CrFeTlF6 (space group I-4m2, No. 119) was studied in r2SCAN+U, where its net spin moment equals 0.78 μ_B/atom.

germania (space group I41/amd, No. 141) was studied in PET-OMAD-S (machine-learned potential), where its shear modulus (VRH average) equals 88.41 GPa, its VRH Young's modulus equals 227.2 GPa, its total energy with respect to the rutile-type structure equals 75.65 meV/atom, its Voigt-Reuss-Hill Poisson ratio ν_VRH equals 0.285, its longitudinal wave velocity of the polycrystalline aggregate equals 7.297 km/s and its transverse acoustic velocity vT in polycrystalline form equals 4.001 km/s. In the lab, GeO2 (amorphous) shows a Young's modulus of 43.1 GPa and a transverse speed of sound of 2.21 km/s (290 K). In the lab, GeO2 (amorphous, vitreous) shows a shear modulus of 18.9 GPa (77 K) and a Poisson's ratio of 0.197 (298 K). In the lab, GeO2 (rutile, P42/mnm) shows a longitudinal speed of sound of 8.56 km/s (293 K, Hill average of single-crystal elastic constants, ultrasonic pulse).

Within LDA, Al2NP (space group R3m, No. 160) is found to have an elastic stiffness constant C44 of 49.98 GPa, a Voigt-Reuss-Hill Poisson ratio ν_VRH of 0.296, an estimated Vickers hardness (empirical correlation) of 8.400 GPa, a longitudinal wave velocity of the polycrystalline aggregate of 8.291 km/s, a transverse acoustic velocity vT in polycrystalline form of 4.459 km/s and a Debye temperature ΘD from the average sound velocity of 605.3 K.

GaInBP3 (space group Imm2, No. 44) was studied in r2SCAN, where its volume per atom equals 18.7 Å³/atom.